DFT results

Q: What does r²SCAN give for TiRhCu (space group I4mm)?
A: The 11 component of the elastic stiffness tensor in Voigt notation is 218 GPa, the 12 component of the elastic stiffness tensor in Voigt notation is 198 GPa, the 13 component of the elastic stiffness tensor in Voigt notation is 141 GPa, the 33 component of the elastic stiffness tensor in Voigt notation is 283 GPa, the 44 component of the elastic stiffness tensor in Voigt notation is 83.9 GPa and the 66 component of the elastic stiffness tensor in Voigt notation is 127 GPa.

Task: estimate the r²SCAN result for orthorhombic Ga3PtSc2YGe2 (space group Amm2, orthorhombic).
Answer: 44 component of the elastic stiffness tensor in Voigt notation 24.5 GPa, 55 component of the elastic stiffness tensor in Voigt notation 80.9 GPa and 66 component of the elastic stiffness tensor in Voigt notation 63.3 GPa